Computed values

Q: What does r²SCAN give for orthorhombic YSc2O4 in Cmcm?
A: The electric field gradient V_zz at Y is 10.2 ×10²¹ V/m², the Y-site field-gradient asymmetry parameter is 0.96, the electric field gradient V_zz at Sc is -1.47 ×10²¹ V/m², the Sc-site field-gradient asymmetry parameter is 0.34, the absolute value of the nuclear quadrupole coupling constant of scandium is 7.82 MHz and the highest Sc NQR frequency is 1.66 MHz.